{"formula": "copper iron nitride (CuFe5N4)", "sg": "P1, #1", "xc": "r2SCAN meta-GGA", "unit cell volume (Z = 4) [Å³]": 424.8}
{"formula": "scandium indium nitride (ScInN2)", "sg": "P4/mmm, #123", "xc": "DFT (PBE)", "unit cell volume [Å³]": 49.90, "number of formula units Z": 1}
{"formula": "Nb-Rh compound Nb4Rh", "sg": "R-3m, #166", "xc": "PET-OMat-S (machine-learned potential)", "unit cell volume (hexagonal axes, 15 atoms) [Å³]": 261.1, "volume per atom [Å³]": 17.41}
{"formula": "Sc2AsTe", "sg": "P63/mmc, #194", "xc": "r²SCAN+rVV10", "volume of the unit cell [Å³]": 180.6, "number of formula units Z": 2}
{"formula": "AgAu2Cu5", "sg": "Cmmm", "xc": "DFT (PBEsol)", "volume of the unit cell (Z = 2) [Å³]": 215.7}
{"formula": "thallium cadmium chloride (TlCdCl3)", "sg": "Pnma, #62", "xc": "r²SCANh", "unit cell volume [Å³]": 533.4, "number of formula units Z": 4}
{"formula": "cerium uranium cobalt boride (Ce2U4Co9B4)", "sg": "P6/mmm, #191", "xc": "r2SCAN meta-GGA", "conventional cell volume (Z = 1) [Å³]": 246.0}
{"formula": "MoPt2Si3", "sg": "Pmc21", "xc": "r2SCAN meta-GGA", "cell volume [Å³]": 176.5, "number of formula units Z": 2, "volume per atom [Å³]": 14.71}
{"formula": "barium strontium palladium telluride (Ba3SrPd4Te4)", "sg": "C2, #5", "xc": "MACE-MPA-0 (machine-learned potential)", "unit cell volume [Å³]": 719.7, "number of formula units Z": 2}
{"formula": "CuSr2O2I", "sg": "R-3m, #166", "xc": "WC", "volume of the unit cell (hexagonal axes, 18 atoms) [Å³]": 421.0, "volume per atom [Å³]": 23.39}
{"formula": "tantalum nickel hydride (Ta2NiH3)", "sg": "Pna21, #33", "xc": "r2SCAN meta-GGA", "conventional cell volume [Å³]": 211.0, "number of formula units Z": 4, "volume per atom [Å³]": 8.790}
{"formula": "indium scandium nitride (InSc4N5)", "sg": "R-3m, #166", "xc": "DFT (PBEsol)", "conventional cell volume (hexagonal axes) [Å³]": 344.1, "number of formula units Z": 3}
{"formula": "Lu4IrCuZn2", "sg": "R-3m", "xc": "DFT (PBEsol)", "unit cell volume (hexagonal axes) [Å³]": 460.0, "number of atoms in the cell": 24}
{"formula": "copper beryllium aluminum oxide (CuBe3AlO5)", "sg": "P3m1, #156", "xc": "r2SCAN meta-GGA", "cell volume (10 atoms) [Å³]": 79.90}
{"formula": "Ti2CGe MAX phase", "xc": "PET-OMat-S (machine-learned potential)", "cell volume (8 atoms) [Å³]": 107.5, "volume per atom [Å³]": 13.44}
{"formula": "Ta-W compound TaW7", "sg": "P4/mmm, #123", "xc": "GFN1-xTB (tight binding)", "volume of the conventional unit cell (Z = 1) [Å³]": 132.8, "volume per atom [Å³]": 16.59}